Simulation summary

## HfAl5 in Cmmm, -1% uniaxial strain along [001]
r2SCAN-L results
density of states within about 0.2 eV of the Fermi level: 0.526 states/eV per atom
energy relative to the unstrained cell: 0.328 meV/atom
uniaxial stress, positive in tension: -1.240 GPa

## ordered GaAs0.25Sb0.75 in Amm2
DFT (PBEsol) results
remark: without LO-TO splitting
highest zone-center phonon: 231 cm⁻¹

## MgTe in P42/mnm
LDA+U+SOC results
remark: without LO-TO splitting
highest zone-center phonon: 278 cm⁻¹

## Ca2AlMoO6 in P21/c, (001) surface, ending in half a plane of Ca2O2 over 2 O
r2SCAN+U results
moment within spheres of topmost atoms (Mo): 0.47 μB

## Al4PtNi in Cmmm
DFT (PBEsol) results
formation energy: -0.5 eV per atom

## eta-Ta2N3 in Pnma, electrons
r2SCAN + spin-orbit coupling results
remark: The undoped crystal's own electrons and holes change the coefficient by 10 μV/K or more up to 10²¹ per cm³ at 300 K, up to 10²¹ at 600 K and up to 10²¹ at 900 K, and the second set's often at heavier doping and lower temperature too. Those values, of which some even have their sign reversed, hang on the overlap, and on giving electrons and holes the same relaxation time. r2SCAN can close a real gap. HSE06 gives these bands no gap
Seebeck coefficient at 300 K (doping 1e+18 per cm³): 5 μV/K
Seebeck coefficient at 300 K (doping 1e+19 per cm³): 5 μV/K
Seebeck coefficient at 300 K (doping 1e+20 per cm³): 5 μV/K
Seebeck coefficient at 300 K (doping 1e+21 per cm³): 6 μV/K

## Pr2Ir3Si5 in Ibam
r2SCAN meta-GGA results
bulk modulus: 166 GPa

## Sr2PtHfO6 in C2/m, electron transport
HSE06 + spin-orbit coupling results
Seebeck coefficient at 300 K (doping 1e+18 per cm³): -581 μV/K
Seebeck coefficient at 300 K (doping 1e+19 per cm³): -386 μV/K
Seebeck coefficient at 300 K (doping 1e+20 per cm³): -205 μV/K
Seebeck coefficient at 300 K (doping 1e+21 per cm³): -61 μV/K

## Sr3Lu(BO3)3 in P63
HSE06 hybrid DFT results
formation energy: -3.0 eV per atom

## PrErH2Cl4 in P-6m2, vacant Er site
r2SCAN+rVV10 with HSE06 band edges results
remark: further charges may be stable; 4f levels left out
transition level above valence band (+1/-1): 2.33 eV
transition level below conduction band (+1/-1): 2.67 eV

## BaSnS3 in Pnma
r2SCAN + spin-orbit coupling results
remark: The undoped crystal's own electrons and holes change the coefficient by 10 μV/K or more up to 10¹⁸ per cm³ at 900 K, and the second set's often at heavier doping and lower temperature too. Those values hang on the gap, and on giving electrons and holes the same relaxation time. r2SCAN usually makes a gap too narrow
undoped conductivity over relaxation time (600 K): 0.00014 ×10¹⁸ per Ω m s
undoped conductivity over relaxation time (900 K): 0.010 ×10¹⁸ per Ω m s

## SmOF in Pnma
r2SCAN meta-GGA results
mean Bader basin volume (Sm): 14.8 Å³
mean Bader basin volume (O): 12.4 Å³
mean Bader basin volume (F): 12.5 Å³

## C15H12Cl2O2 in P-1
r2SCAN+rVV10 results
mean Bader charge (C): 0.11 e
mean Bader charge (H): 0.11 e
mean Bader charge (O): -1.24 e
mean Bader charge (Cl): -0.26 e

## ZrFeCo4Al2 in P4/mmm
r2SCAN meta-GGA results
remark: the magnetic order is undecided
largest atomic moment: 2.97 μB
magnetisation: 0.69 T
size of the spin polarisation at Fermi level: 100 %
lead of parallel spins over the best other order: 3 meV per magnetic atom

## double perovskite Nd2MgTiO6
r2SCAN meta-GGA results
volume: 12 Å³ per atom

## ZrSnTe4 in Cmc21, sheet, 1 layer
r2SCAN+D3(BJ) results
cleavage energy: 0.4 J/m²